{"compound": "disilicon tritelluride (Si2Te3)", "space_group": "P-31m", "method": "r²SCAN+rVV10", "vibrational entropy (50 K) [J/(mol K)]": 30.5, "vibrational entropy (100 K) [J/(mol K)]": 77.5, "vibrational entropy (200 K) [J/(mol K)]": 144.5, "vibrational entropy (298 K) [J/(mol K)]": 189.5, "vibrational entropy (600 K) [J/(mol K)]": 273.5, "vibrational entropy (1000 K) [J/(mol K)]": 336.0}